Q: What does HSE12s give for PdTa in No. 123?
A: The incompressibility is 223 GPa.

Task: estimate the DFT (r2SCAN) result for As4Ni4Ti3 in No. 6.
Answer: incompressibility 152 GPa

Q: What does DFT (r2SCAN) give for PtSeSn in No. 198?
A: The incompressibility is 116 GPa.

Task: estimate the DFT (r2SCAN) result for CHf2S MAX phase.
Answer: incompressibility 184 GPa

Q: What does DFT (PBEsol) give for CoGeSc2Si in No. 12?
A: The incompressibility is 124 GPa.

Q: What does DFT (r2SCAN) give for LaPdAl6 in P4/mmm?
A: The incompressibility is 90 GPa.

Q: What does DFT (PBEsol) give for Ag2Cu7 in P-31m (on the lattice of Ni2Cu7)?
A: The incompressibility is 289 GPa.

Q: What does r2SCAN+rVV10 give for SrPb2Sb2 in R-3m?
A: The incompressibility is 34 GPa.

Task: estimate the DFT (r2SCAN) result for Ni2Se2Tl in No. 139.
Answer: incompressibility 48 GPa

Task: estimate the DFT (r2SCAN) result for Al3Mg2Na3S10Zn2 in No. 122.
Answer: incompressibility 53 GPa

Q: What does r2SCAN+rVV10 give for Al2SiSe in I-42d?
A: The incompressibility is 67 GPa.

Task: estimate the DFT (r2SCAN) result for ZrSi2-type Ge2Ti.
Answer: incompressibility 116 GPa